the BaZnOS (010) surface [Cmcm] (terminated by S over Ba) was studied in r2SCAN, where its surface energy equals 0.5 J/m2. Experimentally, Sc2Al (P63/mmc) has a = 4.888, c = 6.166 Å (Ni2In type, powder, X-ray diffraction). Sc$_{2}$Al [P6$_{3}$/mmc] was studied in BLYP, where its lattice constant a equals 4.929 Å and its lattice constant c equals 6.227 Å. Within optB88-vdW, ScGa$_{2}$AlN$_{4}$ [P$\bar{4}$m2] is found to have an elastic Debye temperature of 574.3 K. Within r2SCAN, the (10-10) surface of ScPdGa [P-62m] (18.9 Å film) is found to have a density of states within about 0.2 eV of the Fermi level of 0.631 states/eV per atom. NbAsO$_{4}$ [P$\bar{1}$] was studied in r²SCAN+rVV10, where its energy above hull equals 40 meV/atom, its cohesive energy equals 5.75 eV/atom and its density equals 4.74 g/cm³. Within r2SCAN, Mo2Fe2SiAs [Pmc21] is found to have a volume of 14 Å³/atom. Within r²SCAN shifted to the HSE06 gap, LaAgOS [P4bm] is found to have a theoretical onset above band gap of 0.05 eV, an onset of direct absorption at 10 per μm of 3.53 eV, a direct absorption at 589 nm of 0.00 per μm and an efficiency of an ideal solar cell 0.5 μm thick by direct absorption of 7.4 %. Within PBEsol, fcc Mo is found to have a density of states within about 0.2 eV of the Fermi level of 1.254 states/eV per atom and a mean Fermi velocity of 5.622 10⁵ m/s. A vacant Pt site (VPt) in PtS$_{2}$ [R$\bar{3}$m] was studied in r²SCAN+rVV10 with HSE06 band edges, where its zero phonon line (hole capture at charge -1) equals 1.24 eV, its relaxation energy (hole capture at charge -1) equals 0.19 eV, its mean phonon energy (hole capture at charge -1) equals 27 meV, its lower bound on the Huang Rhys factor (hole capture at charge -1) equals 7.1 and its classical barrier to nonradiative capture (hole capture at charge -1) equals 1.40 eV. LiV$_{2}$O$_{5}$ [Pmn2$_{1}$] was studied in r²SCAN+U, where its net magnetic moment equals 0.0 μB/atom. Within r2SCAN, CaLaZn4 [F-43m] is found to have a field gradient Vzz (Ca) of 0.00 ×10²¹ V/m², a field gradient Vzz (La) of 0.00 ×10²¹ V/m², a field gradient Vzz (Zn) of 1.92 ×10²¹ V/m², a field gradient's asymmetry (Zn) of 0.00, a quadrupole coupling size (Zn) of 5.66 MHz and a highest NQR line (Zn) of 1.70 MHz. the Lu$_{5}$Ga$_{3}$ (0001) surface [P6$_{3}$/mcm] was studied in r2SCAN, where its work function equals 3.1 eV.